First-principles data

Within PET-OMat-S (machine-learned potential), the (100) surface of CoPt2Ni (space group I4/mmm) (3.8 Å film) is found to have a specific surface energy of 2.09 J m⁻².
Within r2SCAN meta-GGA, Rb$_3$Ba$_2$CeO$_6$ (space group No. 12) is found to have a Curie temp. of 74 K, a mean-field ordering temperature of 106 K, a Curie–Weiss θ of 106 K and a bandwidth of spin-wave excitations of 610 meV.
La$_2$Co$_2$Si (space group No. 15) was studied in r2SCAN meta-GGA, where its electron occupation of the 3p subshell per silicon atom equals 2.9 and its Si 3p-band center vs. E$_F$ (occupied states) equals -3.11 eV.
Within r2SCAN meta-GGA, TiCu$_5$Au$_6$ (space group No. 71) is found to have a CIE L* of 87, a redness (a*) of -2, a CIE b* of 3 and a C* (CIELAB color) of 4.